Computed values

* cubic CaMgZnAl (space group F-43m), pressurized to 1.5 GPa: r2SCAN volume 20.4 Å³/atom